r²SCAN predicts that YMgPd2In4 [Amm2, orthorhombic] has an absorption cross section per unit volume of a small sphere in water from 400 to 700 nm of 16 μm²/μm³ and an absorption cross section per unit volume of a small sphere in water from 700 to 1350 nm of 5.3 μm²/μm³.